DFT results

Formula, Space group, Theory, Result
trigonal SrNpHfO6 (strontium neptunium hafnium oxide), "P-31c, #163", r²SCAN+U, calculated least direct gap 2.77 eV; calculated band gap with spin-orbit coupling 2.49 eV
triclinic C4H6ON2S2, "P-1, #2", HSE06, calculated least direct gap 3.74 eV; calculated band gap with spin-orbit coupling 3.74 eV
Ca2FeTaO6, P21/c, HSE06, calculated least direct gap 3.73 eV; calculated band gap with spin-orbit coupling 3.68 eV
K4Mg2OsTaO6F6, P3m1, HSE06, calculated least direct gap 1.38 eV
triclinic Na6Mo10O33 (sodium molybdenum oxide), "P-1, #2", HSE06, calculated least direct gap 4.51 eV; calculated band gap with spin-orbit coupling 4.37 eV
rhombohedral K3Cu3As2 (potassium copper arsenide), "R-3m, #166", r2SCAN, calculated least direct gap 1.45 eV
BaY2PtO5, P4/mbm, HSE06, calculated least direct gap 4.09 eV; calculated band gap with spin-orbit coupling 3.83 eV; calculated least direct gap with spin-orbit coupling 3.92 eV
K3NaFeCl6, C2/c, HSE06, calculated least direct gap 3.92 eV